formula, symmetry, method, result
BaPu2O4, Fd-3m, r²SCAN, unit cell volume 1077 Å³; number of formula units Z 8
Ca4LaO(BO3)3, "Cm, no. 8", HSEsol, unit cell volume 454.3 Å³; number of atoms in the cell 36
LiTiO2, "R3m, no. 160", CHGNet 0.3.0 (machine-learned potential), "unit cell volume (hexagonal axes, 12 atoms) 114.3 Å³"
NbRuAs, P-62m, r²SCAN, unit cell volume (9 atoms) 138.2 Å³
CoNiGeSi, "Pmc21, no. 26", GGA-PBEsol, unit cell volume 97.83 Å³; number of formula units Z 2
AlAs, -, GFN1-xTB (tight binding), unit cell volume (8 atoms) 173.7 Å³
RuWCN, "I41md, no. 109", r2SCAN+SOC, unit cell volume (16 atoms) 170.7 Å³
CaCuTeF, "P4/nmm, no. 129", r²SCAN, unit cell volume 150.5 Å³; number of formula units Z 2